Simulation summary

crystal  symmetry  method  result
Pb2MgSSe2  Immm  PBEsol  unit-cell volume (12 atoms) 300.9 Å³
Li2SrNb2O7  Cmcm  MACE-MPA-0+D3(BJ) (machine-learned potential)  unit-cell volume 575.8 Å³; number of formula units Z 4
FeGe2  I4/mcm  MACE-MPA-0 (machine-learned potential)  unit-cell volume (Z = 4) 175.7 Å³
Ca5LaN4  C2/m  LDA  unit-cell volume 392.0 Å³; number of formula units Z 2
GeSiO4  C2221  r2SCAN  unit-cell volume 344.0 Å³; number of atoms in the cell 24; volume per atom 14.34 Å³
Sn3Si5  Cm  LAK  unit-cell volume 417.1 Å³; number of formula units Z 2
PrNi2Si2  I4/mmm  r2SCAN  unit-cell volume 158.4 Å³; number of formula units Z 2
MoAuB2  P3m1  r2SCAN  unit-cell volume (8 atoms) 90.96 Å³
Zr3SeS2H3Cl3  Cm  r2SCAN+D3(BJ)  unit-cell volume (24 atoms) 415.4 Å³
cadmium monoxide  P42/mnm  PBE+D3(BJ)  unit-cell volume (Z = 4) 138.9 Å³
niobium(IV) oxide  C2/m  r2SCAN  unit-cell volume (24 atoms) 325.0 Å³
MoSi  Pnma  HSE06  unit-cell volume (Z = 4) 118.1 Å³